DFT results

Within MACE-MPA-0 (machine-learned potential), CoRuNb [#194] is found to have an elastic stiffness constant C44 of 95.53 GPa, a highest Γ-point phonon frequency of the simulation cell of 224.9 cm⁻¹, an isotropic Poisson ratio (VRH) of 0.312, an aggregate compressional wave velocity V_P of 6.455 km s⁻¹, an aggregate shear-wave velocity V_S of 3.372 km s⁻¹ and a θ_D from elastic constants of 465.1 K. AgCrTiS4 [P2/m] was studied in DFT-r2SCAN, where its Ti quadrupolar coupling constant C_Q (absolute value) equals 6.87 MHz and its highest-frequency Ti NQR line equals 1.34 MHz. The (001) surface plane of BaSi2 [#212] (11.7 Å film) was studied in PET-OMat-S (machine-learned potential), where its surface energy equals 0.5 J/m². P-3m1 Ge2As2Te5(0001) on Fm-3m SrF2(111) was studied in r2SCAN+rVV10 with HSE06 band edges, where its valence band offset (Ge2As2Te5 relative to SrF2) equals 4.64 eV and its conduction band offset (Ge2As2Te5 relative to SrF2) equals -3.98 eV. Within r2SCAN+rVV10, BiSnBa2As [#11] is found to have an electric field gradient V_zz at As of 16.7 ×10²¹ V/m², an asymmetry parameter of the electric field gradient at As of 0.03, an As quadrupolar coupling constant C_Q (absolute value) of 126 MHz and a highest-frequency As NQR line of 63.0 MHz. Hf2ScP [#63] was studied in DFT-r2SCAN, where its worst-axis ρ_0λ equals 69.9 ×10⁻¹⁶ Ω m² and its current spin polarisation P equals 22 %. CoVAs [#62] was studied in DFT-r2SCAN, where its total magnetic moment per atom equals 0.0 μB per atom. Within r2SCAN+rVV10, P63/mmc InSe(0001) on R-3m Bi2Se3(0001) is found to have a work of separation W_sep of 0.28 J/m², a shortest interatomic distance across the interface of 3.69 Å and an interface dipole (ID) of -0.02 eV. AgMoBa2O6 [#12] was studied in DFT-r2SCAN, where its E_form equals -2.3 eV per atom. Al6P5As [#21] was studied in DFT-PBEsol, where its electron band mass equals 0.31 m₀. Within PET-MAD-S 1.6 (machine-learned potential), SnHgTeSe [Cm] is found to have a cell volume per atom of 33 Å³ per atom. Antisite nitrogen on the gallium sublattice in Ga3InN4 [#8] (site 2a at 0.5 0 0.5) was studied in r2SCAN with HSE06 band edges (remark: further charges may be stable), where its no. of unpaired e⁻ (charge +2) equals 0.00, its no. of unpaired e⁻ (charge +1) equals 1 and its no. of unpaired e⁻ (charge 0) equals 0.00.